DFT results

With DFT (r2SCAN), we obtain for rhombohedral Sc₂Zn₁₇ (#166) a density of electronic states at εF of 0.23 per eV per atom.